Task: estimate the r2SCAN and r2SCAN+rVV10 result for In7Te10 (R32).
Answer: largest linear electro-optic coefficient 2.45 pm/V, (n³r)_max 58.5 pm/V and maximum n³r/ε with ε along the applied field 5.23 pm/V

Q: What does r2SCAN with spin–orbit coupling give for electrons in the conduction band of trigonal lithium hexafluorozirconate (remark: The electrons are so heavy that they may hop rather than move in bands, which the calculation assumes)?
A: The maximum PF/τ at 300 K is 12 ×10¹⁰ W/(m K² s), the maximum PF/τ at 600 K is 12 ×10¹⁰ W/(m K² s) and the maximum PF/τ at 900 K is 9.8 ×10¹⁰ W/(m K² s).

Q: What does MVS give for monoclinic YWAs3 (P21/m) (-1.5% biaxial strain parallel to (001), zero out-of-plane strain)?
A: The optical transition energy (median) is 1.385 eV.

Task: estimate the DFT-r2SCAN result for a pair made of a Si-on-N antisite and substitutional P on the Si site (SiN–PSi) in beta-silicon nitride (remark: P_Si–Si_N(-1) can rearrange into a lower defect; P_Si–Si_N can rearrange into a lower defect).
Answer: pairing energy (> 0 is attractive) for (P_Si-Si_N)^{-1} formed from P_Si^{0} + Si_N^{-1} 5.10 eV

Q: What does r2SCAN with spin–orbit coupling give for monoclinic BaB2S4 (P21/c)?
A: The spin-orbit-induced spin splitting in the valence band is 0.00 meV, the linear spin-splitting coefficient for holes is 0.00 eV Å, the conduction-band spin splitting is 0.00 meV and the CB spin-splitting coefficient α is 0.00 eV Å.

Task: estimate the DFT-r2SCAN result for monoclinic Y6ScZn2 (C2/m).
Answer: V_zz(Sc) -1.35 ×10²¹ V/m², EFG asymmetry parameter η at the Sc site 0.58, Sc quadrupolar coupling constant C_Q (absolute value) 7.19 MHz, position of the highest-frequency peak in the scandium NQR spectrum 1.49 MHz, V_zz(Zn) -0.77 ×10²¹ V/m² and EFG asymmetry parameter η at the Zn site 1

Q: What does DFT-r2SCAN give for Li2Ce2As2O (I4/mmm)?
A: The total magnetic moment per atom is 0.28 μB/atom.

Task: estimate the DFT-r2SCAN result for tetragonal Cr3N2 (I4/mmm).
Answer: ε_2 at 0.5 eV excluding the intraband (Drude) term 21, ε_2 at 0.75 eV excluding the intraband (Drude) term 22, ε_2 at 1 eV excluding the intraband (Drude) term 39, ε_2 at 1.25 eV excluding the intraband (Drude) term 21, ε_2 at 1.5 eV excluding the intraband (Drude) term 18 and ε_2 at 2 eV excluding the intraband (Drude) term 18